DFT results

PET-OMat-S (machine-learned potential) predicts that ZrCuGa$_{5}$ (P4/mmm, tetragonal) has a conventional cell volume (7 atoms) of 120.8 Å³.